{"formula": "lead tetraborate (PbB4O7)", "sg": "Pmn2_1, no. 31", "case": "substitutional C impurity at the O site (C_O), site 4b at 0.22 0.87 0.32, in the growth that favours it most", "xc": "r2SCAN with HSE06 band edges", "remark": "further charges may be stable", "formation energy with Fermi level in mid gap [eV]": 3.33}
{"formula": "Na3AlS3", "sg": "P21/c", "xc": "HSE06", "calculated band gap [eV]": 4.1}
{"formula": "Cu3Au-type Ir3Sc", "xc": "HSEsol", "lowest optical phonon at the zone centre (negative if imaginary) [cm⁻¹]": 129.9}
{"formula": "C6H8MnN10O2", "sg": "Aea2, no. 41", "xc": "r2SCAN+rVV10", "field gradient Vzz (Mn) [×10²¹ V/m²]": 2.40, "field gradient's asymmetry (Mn)": 0.22, "quadrupole coupling size (Mn) [MHz]": 19.2, "highest NQR line (Mn) [MHz]": 5.70, "field gradient Vzz (O) [×10²¹ V/m²]": -14.0, "field gradient's asymmetry (O)": 0.49}
{"formula": "CuMgY", "sg": "C2/m, no. 12", "xc": "r2SCAN", "electrons per atom (filled shells, Y 4d)": 2.4, "band centre from the Fermi level (filled shells, Y 4d) [eV]": -1.76, "electrons per atom (filled shells, Cu 3d)": 9.7, "band centre from the Fermi level (filled shells, Cu 3d) [eV]": -3.39}
{"formula": "KHAs2O6", "sg": "P21/c", "xc": "r2SCAN", "elastic constant (C44) [GPa]": 40.9, "elastic constant (C55) [GPa]": 12.8, "elastic constant (C66) [GPa]": 24.8, "elastic constant (C15) [GPa]": 4.4, "elastic constant (C25) [GPa]": -1.8, "elastic constant (C35) [GPa]": -0.7}
{"formula": "Cu3Zn2", "sg": "R-3m", "xc": "r2SCAN", "permittivity at 633 nm (ε1)": -15, "permittivity at 633 nm (ε2)": 6.8}
{"formula": "C", "sg": "Fd-3m", "xc": "HSEsol", "static permittivity": 6, "experiment": "static permittivity 5.5 (diamond, undoped)"}
{"formula": "AlInSc2", "sg": "P4/mmm, no. 123", "xc": "r2SCAN", "resistivity times mean free path along worst axis [×10⁻¹⁶ Ω m²]": 18.7}
{"formula": "Al3Li4Ge3O12I sodalite", "xc": "r2SCAN", "quadrupole coupling size (Al) [MHz]": 0.629, "highest NQR line (Al) [MHz]": 0.189, "field gradient Vzz (Ge) [×10²¹ V/m²]": 1.05, "field gradient's asymmetry (Ge)": 0.00, "quadrupole coupling size (Ge) [MHz]": 4.97, "highest NQR line (Ge) [MHz]": 0.829}
{"formula": "Na3HF2", "sg": "Immm, no. 71", "xc": "PBEsol", "bulk modulus [GPa]": 38}
{"formula": "Zr5Hf3S4", "sg": "Cm, no. 8", "xc": "r2SCAN", "volume [Å³ per atom]": 20}
{"formula": "PZT 50/50 (Pb2ZrTiO6)", "sg": "P4mm, no. 99", "xc": "r2SCAN", "largest longitudinal e [C/m²]": 6.22, "size of hydrostatic d [pC/N]": 30.0, "largest longitudinal g [mV m/N]": 154, "largest thickness coupling k2 [%]": 37.2, "largest shear thickness coupling k2 [%]": 48.8}
{"formula": "defect chalcopyrite mercury thiogallate (101) surface", "xc": "r2SCAN+rVV10", "surface energy [J/m²]": 0.6}
{"formula": "Cd2MgS3", "sg": "Cmc2_1, no. 36", "xc": "HSEsol", "calculated smallest direct gap [eV]": 2.813}
{"formula": "Sn3Lu5O", "sg": "P6_3/mcm, no. 193", "xc": "r2SCAN", "interband ε2 (3 eV)": 13, "interband ε2 (5 eV)": 8.8}
{"formula": "V3Zr2Si4", "sg": "P2_1/c, no. 14", "xc": "r2SCAN", "field gradient Vzz (Zr) [×10²¹ V/m²]": -1.73, "field gradient's asymmetry (Zr)": 0.08, "quadrupole coupling size (Zr) [MHz]": 7.37, "highest NQR line (Zr) [MHz]": 2.21}
{"formula": "Be2CdSe3", "sg": "Fdd2, no. 43", "case": "conduction-band electrons", "xc": "HSE06+SOC", "highest power factor over relaxation time (300 K) [×10¹⁰ W/(m K² s)]": 6.1, "highest power factor over relaxation time (600 K) [×10¹⁰ W/(m K² s)]": 19, "highest power factor over relaxation time (900 K) [×10¹⁰ W/(m K² s)]": 33}
{"formula": "cadmium diarsenide (CdAs2)", "sg": "I4_122, no. 98", "case": "substitutional Te impurity at the As site (Te_As), in the growth that favours it most", "xc": "r2SCAN+rVV10 with HSE06 band edges", "remark": "further charges may be stable", "formation energy with Fermi level at valence band top (charge +1) [eV]": 0.22, "formation energy with Fermi level at valence band top (charge 0) [eV]": 1.14}
{"formula": "Al5Co2", "sg": "P6_3/mmc, no. 194", "xc": "r2SCAN", "phonon-limited resistivity at 300 K along the best direction in r2SCAN, with any correction for spin-orbit coupling [μΩ cm]": 16.59}
{"formula": "AlInCd4Mg12Tl2Se18", "sg": "Pm, no. 6", "xc": "G0W0 from r2SCAN (with r2SCAN's spin-orbit coupling added)", "calculated least direct gap by G0W0 with spin-orbit coupling [eV]": 2.58, "calculated excess of the least direct gap over the band gap by G0W0 with spin-orbit coupling [eV]": 0.12}
{"formula": "double perovskite barium dysprosium niobate", "case": "vacant O site (Va_O)", "xc": "r2SCAN with HSE06 band edges", "remark": "further charges may be stable; The perfect crystal gains by a distortion that a defect or a carrier set off in another calculation, so it is probably unstable at 0 K, and these numbers are for the undistorted form", "zero phonon line (hole capture at charge +1) [eV]": 3.47, "relaxation energy (hole capture at charge +1) [eV]": 1.05, "mean phonon energy (hole capture at charge +1) [meV]": 53, "lower bound on the Huang Rhys factor (hole capture at charge +1)": 19.8, "classical barrier to nonradiative capture (hole capture at charge +1) [eV]": 1.38, "emission peak if radiative (hole capture at charge +1) [eV]": 2.42}
{"formula": "Fe3Nb7B8", "sg": "P6/mmm, no. 191", "xc": "r2SCAN", "field gradient Vzz (Fe) [×10²¹ V/m²]": -0.69, "field gradient's asymmetry (Fe)": 0.82}
{"formula": "ScCd2CsBr8", "sg": "C2/m, no. 12", "xc": "r2SCAN+rVV10", "mean electron mass [electron masses]": 1.40}
{"formula": "Fddd TiGe2(010) on Pnma PbCl2(001)", "xc": "r2SCAN+rVV10", "remark": "this method failed a lab check: work of separation", "work of separation [J/m²]": 0.68}
{"formula": "Sr(SCN)2", "sg": "C2/c", "case": "Li on Sr's site, in equilibrium with the phases into which the crystal would decompose", "xc": "r2SCAN with HSE06 band edges", "remark": "further charges may be stable", "formation energy with Fermi level at valence band top (charge 0) [eV]": 1.73, "formation energy with Fermi level at valence band top (charge -1) [eV]": 3.05}
{"formula": "ScSr2F7", "sg": "P2_1/c, no. 14", "xc": "HSE06", "calculated least direct gap [eV]": 9.04, "calculated band gap with spin-orbit coupling [eV]": 9.00}
{"formula": "NaAgS2O3·H2O", "sg": "Pc, no. 7", "xc": "r2SCAN", "elastic constant (C11) [GPa]": 63.8, "elastic constant (C12) [GPa]": 26.1, "elastic constant (C13) [GPa]": 33.5, "elastic constant (C22) [GPa]": 39.9, "elastic constant (C23) [GPa]": 23.6, "elastic constant (C33) [GPa]": 44.1}
{"formula": "amorphous Se-Ge-Te-P (10 at.% Ge, 7 at.% Te and 5 at.% P, balance Se)", "xc": "r2SCAN with HSE06's shift", "remark": "a learned potential made the glass; this method failed a lab check: Tauc gap, between like materials", "calculated Tauc gap [eV]": 1.437}
{"formula": "DyPdIn", "sg": "P-62m", "xc": "r2SCAN", "phonon energy below which half of the resistivity at 77 K lies [meV]": 9.5}
{"formula": "A15 vanadium-gallium", "xc": "r2SCAN+SOC", "magnetic anisotropy constant [MJ/m³]": -0.18, "magnetic anisotropy energy [meV per magnetic atom]": -0.021}
{"formula": "PbNaRbF6", "sg": "P312, no. 149", "xc": "r2SCAN", "field gradient Vzz (Rb) [×10²¹ V/m²]": -1.62, "field gradient's asymmetry (Rb)": 0.00, "quadrupole coupling size (Rb) [MHz]": 5.22, "highest NQR line (Rb) [MHz]": 2.61, "field gradient Vzz (Na) [×10²¹ V/m²]": 0.42, "field gradient's asymmetry (Na)": 0.00}